{"compound": "Pnma ZrPtGe(001) grown on Pmn21 Cu2CdSiSe4(010)", "method": "r2SCAN+rVV10", "remark": "this method failed a lab check: work of separation", "W_sep [J m-2]": 1.46}
{"compound": "P63mc InN(0001)A grown on P-3m1 CaMg2N2(0001)", "method": "r2SCAN+rVV10", "W_sep [J m-2]": 2.31, "minimum distance across the interface d_min [angstrom]": 2.12}
{"compound": "I4/mmm TiGa3(001) grown on P6/mmm TaB2(0001)", "method": "r2SCAN+rVV10", "W_sep [J m-2]": 4.68, "minimum distance across the interface d_min [angstrom]": 2.63, "contact potential difference [eV]": -0.50}
{"compound": "P-6m2 GaSe(0001) grown on I4/mmm Bi2O2Se(112), coincidence cell 2", "method": "r2SCAN+rVV10", "W_sep [J m-2]": 0.311, "minimum distance across the interface d_min [angstrom]": 3.23, "interface dipole [eV]": -0.0880}